Within r2SCAN with HSE06 band edges, a native N interstitial in Ca₅Si₂N₆ [C2/m, No. 12] (remark: further charges may be stable) is found to have an E_c − ε(3+/1+) of 3.70 eV, an ε(1+/0) − E_v of 0.76 eV, an E_c − ε(1+/0) of 2.96 eV, an ε(0/1-) − E_v of 1.62 eV and an E_c − ε(0/1-) of 2.10 eV.
Within r2SCAN with HSE06 band edges, a Cl atom occupying an O lattice site in WO₃ [P2₁/c, No. 14] (site 4e at 0.25 0.18 0.49) (remark: further charges may be stable) is found to have an E_c − ε(1+/0) of 0.02 eV.